Calculated properties

FeCo6Ga5 (Cmmm) | r²SCAN, from the optical spectrum | plasma frequency of the conduction electrons: 3.77 eV
La3Al2O7 (No. 139) | r²SCAN, from the optical spectrum | plasma frequency of the conduction electrons: 1.88 eV
Pd2GaTe (No. 59) | r²SCAN, from the optical spectrum | plasma frequency of the conduction electrons: 4.68 eV
LiCu3Ge (No. 11) | r²SCAN, from the optical spectrum | plasma frequency of the conduction electrons: 6.10 eV